Calculated properties

In3Al2As3Sb2 (R3m) was studied in r2SCAN, where its unit cell volume (hexagonal axes) equals 864.1 Å³ and its number of formula units Z equals 3.

Within r2SCAN, Mg₂VPt₃Sb₃ (Cc, #9) is found to have a volume of the unit cell of 723.2 Å³ and a number of formula units Z of 4.

Within r2SCAN, strontium dioxide (SrO₂) (P6₃/mmc, #194) is found to have a volume of the unit cell of 99.60 Å³ and a number of atoms in the cell of 6.

Within PBE, Sc2BN3 (I4/mmm) is found to have a volume of the unit cell (Z = 2) of 130.0 Å³.

Within PBEsol, ScAlN₂ (C2/m, #12) is found to have a volume of the unit cell of 235.2 Å³ and a number of formula units Z of 6.

Na₃CaFe₂(PO₄)₃ (C2/m, #12) was studied in r2SCAN+U, where its unit cell volume equals 971.0 Å³ and its number of formula units Z equals 4.

Cd₃HgSe₄ (R3m, #160) was studied in PET-OMat-S (machine-learned potential), where its conventional cell volume (hexagonal axes) equals 723.0 Å³ and its number of formula units Z equals 3.

ZnS (P63/mmc) was studied in LDA, where its volume of the conventional unit cell equals 62.89 Å³ and its number of formula units Z equals 2.

Within SCAN+rVV10, CO2 (P42/mnm) is found to have a unit-cell volume of 77.37 Å³ and a number of formula units Z of 2.

Within r2SCAN+rVV10, Ga2Te2S (Cc) is found to have a unit cell volume of 573.7 Å³ and a number of atoms in the cell of 20.

BaCd₄La (F4̄3m, #216) was studied in LAK, where its conventional cell volume (Z = 4) equals 736.7 Å³.

LaYPtPd (F4̄3m, #216) was studied in SCAN, where its volume of the conventional unit cell (Z = 4) equals 360.7 Å³.

Within r2SCAN+U, CeIn2GaCl6 (P21/c) is found to have a unit cell volume (Z = 2) of 628.8 Å³ and a volume per atom of 31.44 Å³.

CdMg₂Te₃ (Imm2, #44) was studied in PBEsol, where its unit cell volume (Z = 2) equals 403.4 Å³.

In₂Al₂N₃As (Pm, #6) was studied in HSE06, where its unit-cell volume equals 123.1 Å³ and its number of atoms in the cell equals 8.

zinc-blende gallium(III) antimonide (F4̄3m, #216) was studied in PBE, where its cell volume equals 240.0 Å³ and its number of atoms in the cell equals 8.

Within r2SCAN, ScInS3 (Cmc21) is found to have a conventional cell volume of 481.0 Å³ and a number of atoms in the cell of 20.

Within PBEsol, tetragonal hafnium(II) hydride is found to have a unit cell volume of 50.61 Å³, a number of formula units Z of 2 and a volume per atom of 8.436 Å³.

In3Ga7Sn2 (P2/m) was studied in r2SCAN, where its unit cell volume equals 273.7 Å³, its number of formula units Z equals 1 and its volume per atom equals 22.81 Å³.

Within r2SCAN, RbRu₂P₂ (I4/mmm, #139) is found to have a cell volume V (10 atoms) of 214.7 Å³ and a volume per atom of 21.47 Å³.

Within r2SCAN+rVV10, SnGe₃Te₄ (R3m, #160) is found to have a cell volume (hexagonal axes, 24 atoms) of 691.4 Å³.

K₂TlAsBr₆ (R3, #146) was studied in r2SCAN+rVV10, where its cell volume V (hexagonal axes, 30 atoms) equals 1048 Å³.

Ag₆ZrSnSe₈ (Amm2, #38) was studied in PBEsol, where its unit cell volume equals 841.3 Å³ and its number of atoms in the cell equals 32.

gallium antimonate (GaSbO₄) (F4̄3m, #216) was studied in PBEsol (remark: doubtful: two programs disagree under PBEsol), where its cell volume V (24 atoms) equals 598.9 Å³.

Ga4Se3S (P3m1) was studied in PBE+D3(BJ), where its conventional cell volume equals 190.6 Å³ and its number of formula units Z equals 1.

La₂YSbAs (Pmc2₁, #26) was studied in PET-MAD-S 1.6 (machine-learned potential), where its unit cell volume equals 295.5 Å³, its number of atoms in the cell equals 10 and its volume per atom equals 29.55 Å³.

Within HSE06, Ti₃ZnIn₂ (P4/mmm, #123) is found to have a unit-cell volume (Z = 1) of 106.3 Å³.

Within PBEsol, K₄AgAuAs₂ (C2/m, #12) is found to have a volume of the conventional unit cell (Z = 2) of 460.9 Å³ and a volume per atom of 28.81 Å³.

Within MACE-MPA-0 (machine-learned potential), wurtzite aluminium nitride (P6₃mc, #186) is found to have a unit cell volume of 42.71 Å³ and a number of formula units Z of 2.

Within HSE06, Mn₄Pt₂CuAg (C222, #21) is found to have a conventional cell volume of 245.3 Å³ and a number of atoms in the cell of 16.

La₂Co₂Si (R3̄m, #166) was studied in r2SCAN+rVV10, where its unit cell volume (hexagonal axes) equals 337.0 Å³ and its number of atoms in the cell equals 15.

Nb₂CN (Amm2, #38) was studied in PBEsol, where its unit-cell volume (Z = 6) equals 258.1 Å³.